Computed values

1. WTc₂Si in Fm3̄m, no. 225: r²SCAN+rVV10 magnetic moment per atom 0.0 μB per atom
2. NaNH₂ (sodium azanide) in Pmmn, no. 59: r²SCAN+D3 magnetic moment per atom 0.0 μB per atom